Compound; Symmetry; System; Theory; Remark; Result
GeSi5C2; Amm2; at 1.5 GPa; GGA-PBEsol; -; frequency of the lowest Γ-point optical mode (negative values denote imaginary frequencies) 68.21 cm-1
orthorhombic Cu2LiS3SeTa; Ima2, No. 46; -; TM; doubtful: it includes the strain energy of another functional's geometry; formation energy from the elements -0.73 eV atom⁻¹
tetragonal Pt2Rh9Ru; P4/mmm, No. 123; -; r²SCAN; -; "colour parameter L* 92; CIELAB a* (+ red, − green) 0.00; colour coordinate b* 3; C* 3"
K8Ba4Y4Se11SI3Br; P21/m; -; r²SCAN; -; "crystallographic density Dx 4.04 g/cm3; decomposition energy ΔEd (compound minus competing phases) 60 meV/atom; cohesive energy of the solid 4.12 eV atom⁻¹"